At the DFT-r2SCAN level, Ca3In7Ir4 (C2/m) shows an unscreened free-electron (Drude) plasma energy of 3.65 eV, a minimum unscreened ħω_p over polarizations of 2.85 eV, a lowest volume plasmon energy Ep of 12.35 eV, a Q_LSP (−ε′/ε″) at 633 nm of 0.35, a solar absorptance αs (opaque) of 37 % and a VLT (10 nm film) of 26 %.

According to DFT-r2SCAN, MgZn2O3 (R3m) has a shear modulus G of 45 GPa and an elastic modulus (E) of 122 GPa.

According to r2SCANh, B4Rh2Ru2Sr (P-4) has a formation energy of -0.5 eV atom⁻¹.

According to DFT-r2SCAN, Cu2InSc6 (Immm) has a Drude plasma frequency of 1.28 eV, a vF,rms of 1.48 ×10⁵ m/s, a resistivity–mean free path product (ρλ) of 49.0 ×10⁻¹⁶ Ω m², an ωp,min of 1.17 eV, a maximum plasma frequency of 1.46 eV and an electrical resistivity times electron mean free path (ρ·λ) for transport along the best axis of 41.3 ×10⁻¹⁶ Ω m².